Computed values

Y5CSe4 (I4/m) was studied in DFT-r2SCAN, where its calculated density equals 5.674 g/cm^3, its mean nearest-neighbour distance equals 2.659 angstrom, its cell parameter a equals 8.949 angstrom, its c equals 5.645 angstrom and its mean distance d$_{avg}$ of the 6 nearest atoms from the Y site equals 2.842 angstrom.

Within DFT-HSE06, a neutral Mg$_\text{Zn}$ center (site 3 of 3) in HgMgTe$_{5}$Zn$_{3}$ (Cm) (30-atom host supercell) is found to have a calculated largest energy gap near the Fermi level of 1.428 eV and a calculated energy gap between occupied and unoccupied states of 1.428 eV.

Within DFT-r2SCAN, AsGe$_{2}$P$_{3}$Zn$_{2}$ (C2) is found to have an rms displacement of Zn along the a axis at 298 K of 0.097 angstrom, a u$_{rms}$(Zn) along b at 298 K of 0.097 angstrom, a Zn c-axis RMS displacement at 298 K of 0.096 angstrom, an rms displacement of Ge along the a axis at 298 K of 0.079 angstrom, a u$_{rms}$(Ge) along b at 298 K of 0.082 angstrom and a Ge c-axis RMS displacement at 298 K of 0.082 angstrom.

LaMg$_{2}$Zn$_{2}$ (I4/mmm) was studied in DFT-PBEsol (remark: doubtful: the cell is unstable against strain in DFT), where its elastic stiffness constant C$_{11}$ equals 39.57 GPa, its elastic stiffness constant C$_{12}$ equals 75.15 GPa, its elastic stiffness constant C$_{13}$ equals 44.69 GPa, its elastic stiffness constant C$_{33}$ equals 76.74 GPa and its elastic stiffness constant C$_{44}$ equals 33.66 GPa.

Within DFT-r2SCAN, La$_{3}$Pd (Pnma) is found to have a bulk resistivity times mean free path along the axis where the product is largest of 33.5 ×10⁻¹⁶ Ω m².

Within r2SCANh, Bi$_{4}$La$_{2}$O$_{9}$ (C2) is found to have a total (electronic + ionic) dielectric constant of 37.0.

Within r2SCAN+U, F$_{6}$FeY (Fm-3m) is found to have a nearest-neighbour bond length d(Fe–F) of 1.94 angstrom and a nearest-neighbour bond length d(Y–F) of 2.17 angstrom.

Ga$_{2}$Ti$_{3}$V (Cmmm) was studied in DFT-r2SCAN, where its lightness in the CIE L*a*b* color space equals 77, its CIELAB a* equals 3, its CIELAB yellow-blue coordinate b* equals -1 and its chroma C* equals 3.

ScMo2B2 (P4/mbm) was studied in DFT-r2SCAN, where its Sc-site V$_{zz}$ equals 1.82 ×10²¹ V/m², its η$_{Q}$(Sc) equals 0.00, its unsigned quadrupole coupling constant (QCC) of Sc equals 9.67 MHz, its highest NQR transition frequency for Sc equals 2.07 MHz, its Mo-site V$_{zz}$ equals 4.04 ×10²¹ V/m² and its η$_{Q}$(Mo) equals 0.61.

ScZr$_{5}$ (Cmmm) was studied in DFT-r2SCAN, where its Im ε$_{inter}$ at ħω = 3 eV equals 15 and its Im ε$_{inter}$ at ħω = 5 eV equals 6.3.

EuAu2Al2 (P4/nmm) was studied in DFT-r2SCAN, where its net magnetic moment μ equals 0.00 μB/atom.

Within DFT-HSE06, ordered In$_{2}$Se$_{0.5}$S$_{2.5}$ (Imma) is found to have a calculated E$_{gap}$ of 1.36 eV.